Calculated properties

Ba3 O6 Sc2 (#139) / Boltzmann equation in r²SCAN / Wigner coherence term as a fraction of the total lattice thermal conductivity at 300 K (r2SCAN, Boltzmann transport) 8.26 % / ratio of maximum to minimum directional lattice thermal conductivity at 300 K from the Boltzmann transport equation with the r2SCAN functional 1.55 / lattice thermal conductivity along the least conductive direction at 300 K (BTE, r2SCAN) 3.24 W/m·K / average phonon linewidth-to-frequency ratio at 300 K from the Boltzmann transport equation with r2SCAN 2.63 % / Tr(κ_L)/3 at 300 K from DFT (r2SCAN) and the Boltzmann transport equation 4.43 W/m·K / average lattice thermal conductivity at 300 K for a grain size of 20 nm (r2SCAN) 2.45 W/m·K
Au3 Bi4 Y3 (#220) / r²SCAN+rVV10 / EFG V_zz (Y) 2.28 ×10²¹ V/m² / EFG asymmetry (Y) 0.00 / EFG V_zz (Bi) -42.7 ×10²¹ V/m² / EFG asymmetry (Bi) 0.00 / magnitude of the Bi quadrupole coupling constant 436 MHz / highest Bi NQR frequency 72.7 MHz
Ni(IO3)2·2H2O (#61) / r²SCAN+rVV10 / unsigned on-site spin magnetic moment (Ni, w/ SOC) 1.66 μ_B
CuAtO3(OH) (Pnma) / r²SCAN+U / mean Cu Bader volume 9.8 Å³ / mean At Bader volume 16.3 Å³ / mean O Bader volume 13.9 Å³ / mean H Bader volume 1.6 Å³